Calculated properties

1. ZnAlPSe (Pmm2): DFT-r2SCAN calculated min. direct gap 2.15 eV